Calculated properties

We ran r²SCAN on AgMg₂Ca₃ (Cmmm, No. 65) and found that its formation energy is -0.13 eV per atom.